| crystal | symmetry | case | theory | lowest zone-centre optic mode frequency (negative when imaginary) [1/cm] |
|---|---|---|---|---|
| monoclinic AgAl₂PdTa₂ | C2/m, No. 12 | with the lattice vectors of Ta₂CuPdAl₂ | HSE06 | 55.86 |